Simulation summary

Formula & Space group & Case & Functional & Result \\
\hline
trimagnesium diarsenate & P2$_1$/c, no. 14 & - & DFT (r2SCAN) & computed E$_{gap}$ 4.8 eV \\
Be2SbI & I-42d & - & HSE06+D3 & computed minimum direct band gap 2.35 eV; bandgap calculated with spin–orbit coupling (SOC) 1.97 eV; volumetric mass density 4.95 g/cc; energy relative to the most stable decomposition products 249 meV per atom \\
C$_{14}$H$_{14}$N$_4$S$_4$ & C2/c, no. 15 & - & r2SCAN+rVV10 & atomic volume 11 Å^3/atom \\
Li4Sc3NpSe8 & R-3m & 237Np Mössbauer spectrum & DFT (r2SCAN) & δ$_{IS}$ (Np, rel. to NpAl$_2$) 18 mm/s \\